Computed values

| Compound | Symmetry | Case | Method | Remark | Result | measured |
|---|---|---|---|---|---|---|
| Au8Ag2Y | C2/m | - | r2SCAN | - | energy above the convex hull 19 meV/atom; cohesion energy 3.68 eV atom⁻¹; DOS at the Fermi level 0.27 per eV per atom; band-structure Sommerfeld coefficient γ_band 6.9 mJ/(mol K²); density 15.53 g/cm³; ΔEf with SOC -0.297 eV atom⁻¹ | - |
| MnTlAs3S6 | P31c | - | r2SCAN | - | S_vib at 50 K 68 J/(mol K); S_vib at 100 K 158 J/(mol K); S_vib at 200 K 297 J/(mol K); S_vib at 298 K 394 J/(mol K); S_vib at 600 K 578 J/(mol K); S_vib at 1000 K 716 J/(mol K) | - |
| Sn2Ni9Cr | P4/mmm | - | r2SCAN | - | energy above the convex hull 25 meV/atom; cohesion energy 4.39 eV atom⁻¹; DOS at the Fermi level 0.67 per eV per atom; band-structure Sommerfeld coefficient γ_band 19.0 mJ/(mol K²); density 9.43 g/cm³; ΔEf with SOC -0.064 eV atom⁻¹ | - |
| ZnFe2Sc8 | Imm2 | - | r2SCAN | - | energy above the convex hull 79 meV/atom; cohesion energy 3.96 eV atom⁻¹; DOS at the Fermi level 0.65 per eV per atom; band-structure Sommerfeld coefficient γ_band 16.7 mJ/(mol K²); density 3.94 g/cm³ | - |
| CrSb2S6 | C2/m | - | r2SCAN+rVV10 | - | energy above the convex hull 57 meV/atom; cohesion energy 3.52 eV atom⁻¹; DOS at the Fermi level 0.26 per eV per atom; band-structure Sommerfeld coefficient γ_band 5.49 mJ/(mol K²); density 4.13 g/cm³; ΔEf with SOC -0.421 eV atom⁻¹ | - |
| Ni2ZnIn2 | Immm | - | r2SCAN | - | energy above the convex hull 65 meV/atom; cohesion energy 3.28 eV atom⁻¹; DOS at the Fermi level 0.45 per eV per atom; band-structure Sommerfeld coefficient γ_band 5.30 mJ/(mol K²); density 8.75 g/cm³ | - |
| PdNiCo2 | P2_1/m | - | PBEsol+DMFT | - | Sommerfeld coefficient γ 98.36 mJ/(mol K²) | - |
| Cu3PdLa2Ge4 | P-4m2 | - | r2SCAN | - | energy above the convex hull 36 meV/atom; cohesion energy 4.55 eV atom⁻¹; DOS at the Fermi level 0.37 per eV per atom; band-structure Sommerfeld coefficient γ_band 8.7 mJ/(mol K²); density 7.78 g/cm³ | - |
| non-crystalline TaHfNbOx (Ta:Hf:Nb = 70:22:8) | - | - | r2SCAN+rVV10 | a learned potential made the glass | vibrational contribution to the entropy at 300 K 2.48 k_B per atom; zero-point vibrational energy (ZPVE) 70.9 meV/atom | - |
| AgTaBa | Pmmn | - | PET-MAD, harmonic, at constant volume, on a structure that the potential relaxed and DFT didn't | - | MLIP harmonic CV(298 K) 73.5 J/(mol K) | - |
| NiCaBN | P4/nmm | - | PET-OMAD-S (machine-learned potential) | - | lowest zone-centre optic mode frequency (negative when imaginary) 143.1 cm-1; coefficient of linear expansion at 300 K averaged over the three principal axes 11.21 ppm/°C; Grüneisen γ(300 K) 1.653; isobaric heat capacity Cp at T = 300 K 78.20 J/(mol K); entropy (298.15 K) 74.28 J/(mol K) | - |
| NiIrCuGe | F-43m | - | r2SCAN | - | energy above the convex hull 76 meV/atom; cohesion energy 5.00 eV atom⁻¹; DOS at the Fermi level 0.51 per eV per atom; band-structure Sommerfeld coefficient γ_band 4.80 mJ/(mol K²); density 12.84 g/cm³; ΔEf with SOC -0.111 eV atom⁻¹ | - |
| Fe4GdB | P6/mmm | - | r2SCAN | - | Cv(50 K) 24.0 J/(mol K); Cv(100 K) 70.8 J/(mol K); Cv(200 K) 115.2 J/(mol K); Cv(298 K) 131.4 J/(mol K); Cv(600 K) 144.6 J/(mol K); Cv(1000 K) 147.6 J/(mol K) | - |
| Al3Au2CuZr3 | P-62m | - | r2SCAN | - | energy above the convex hull 3 meV/atom; cohesion energy 4.90 eV atom⁻¹; DOS at the Fermi level 0.37 per eV per atom; band-structure Sommerfeld coefficient γ_band 7.83 mJ/(mol K²); density 8.36 g/cm³; ΔEf with SOC -0.646 eV atom⁻¹ | - |
| GaNiDy3S7 | P6_3 | - | r2SCAN | - | Cv(50 K) 74 J/(mol K); Cv(100 K) 166 J/(mol K); Cv(200 K) 248 J/(mol K); Cv(298 K) 274 J/(mol K); Cv(600 K) 293 J/(mol K); Cv(1000 K) 296 J/(mol K) | - |
| NpMgK2O6 | Fm-3m | - | r2SCAN | - | energy above the convex hull 127 meV/atom; cohesion energy 4.86 eV atom⁻¹; DOS at the Fermi level 0.95 per eV per atom; band-structure Sommerfeld coefficient γ_band 22.4 mJ/(mol K²); density 5.28 g/cm³; ΔEf with SOC -2.443 eV atom⁻¹ | - |
| AlPt6Sc5 | Immm | - | r2SCAN | - | energy above the convex hull 47 meV/atom; cohesion energy 6.07 eV atom⁻¹; DOS at the Fermi level 0.48 per eV per atom; band-structure Sommerfeld coefficient γ_band 13.7 mJ/(mol K²); density 11.48 g/cm³; ΔEf with SOC -1.224 eV atom⁻¹ | - |
| 4H-Au | P63/mmc | - | r2SCAN | - | total e–ph coupling constant 0.23; proportion of the total e-ph coupling strength λ carried by the three lowest-lying branches 28 %; superconducting Tc 0.00 K; superconducting critical temperature Tc (anisotropic calculation) 0.00 K; phonon-enhanced Sommerfeld coefficient 0.79 mJ/(K² mol of formula units); N(EF) for both spins 0.27 per eV per atom | Au (Fm-3m): electron–phonon coupling constant = 0.13 (femtosecond pump-probe reflectivity), Sommerfeld coefficient = 0.743 mJ/(mol K²) (low-temperature calorimetry) |
| Rh | - | under biaxial strain of -1% in the (110) plane | PBEsol+DMFT | - | Sommerfeld coefficient γ 3.599 mJ/(mol K²) | unstrained Rh (fcc, Fm-3m): Sommerfeld coefficient = 4.9 mJ/(mol K²) |
| Sn2ZnSc | P4/mmm | - | r2SCAN | - | energy above the convex hull 94 meV/atom; cohesion energy 3.29 eV atom⁻¹; DOS at the Fermi level 0.43 per eV per atom; band-structure Sommerfeld coefficient γ_band 4.08 mJ/(mol K²); density 6.81 g/cm³; ΔEf with SOC -0.286 eV atom⁻¹ | - |
| Zr6PtBi2 | P-62m | - | r2SCAN, harmonic, at constant volume | - | Cv (r2SCAN, harmonic, T = 298 K) 216.0 J/(mol K) | - |
| Fe2Mn2V2GeSi | P-4m2 | - | r2SCAN | - | energy above the convex hull 52 meV/atom; cohesion energy 4.48 eV atom⁻¹; DOS at the Fermi level 0.06 per eV per atom; band-structure Sommerfeld coefficient γ_band 1.20 mJ/(mol K²); density 7.90 g/cm³ | - |
| Ca3Pd5Al2 | P4/mbm | - | r2SCAN | - | energy above the convex hull 91 meV/atom; cohesion energy 4.13 eV atom⁻¹; DOS at the Fermi level 0.48 per eV per atom; band-structure Sommerfeld coefficient γ_band 11.2 mJ/(mol K²); density 6.04 g/cm³ | - |
| antifluorite SnMg2 | - | - | r2SCAN | - | Cv(50 K) 20.7 J/(mol K); Cv(100 K) 47.1 J/(mol K); Cv(200 K) 65.7 J/(mol K); Cv(298 K) 70.5 J/(mol K); Cv(600 K) 73.8 J/(mol K); Cv(1000 K) 74.4 J/(mol K) | heat capacity = 72.5 J/(mol K) (300 K) |